DFT results

| compound | space group | theory | result |
|---|---|---|---|
| WTaMo4 | Cmmm | EAM (force field) | bulk elastic modulus 268 GPa |
| monoclinic lithium orthoniobate | P2/c, #13 | r2SCAN | 44 component of the elastic stiffness tensor in Voigt notation 55.0 GPa; 55 component of the elastic stiffness tensor in Voigt notation 55.0 GPa; 66 component of the elastic stiffness tensor in Voigt notation 63.6 GPa; 15 component of the elastic stiffness tensor in Voigt notation 27.3 GPa; 25 component of the elastic stiffness tensor in Voigt notation -31.5 GPa; 35 component of the elastic stiffness tensor in Voigt notation -15.4 GPa |